DFT results

r2SCAN+rVV10 gives RbF [P6_3/mmc] a total magnetization per formula unit of 0.00 μB.